{"formula": "δ-AlO(OH)", "sg": "Pmn2_1", "xc": "crystal optics for second-harmonic generation (r2SCAN's bands, shifted to HSE06's gap)", "shortest phase-matched harmonic [nm]": 230, "birefringence at 1064 nm": 0.048, "experiment": "AlO(OH) (diaspore, Pnma): size of the birefringence = 0.048 (single crystal, at 589 nm)"}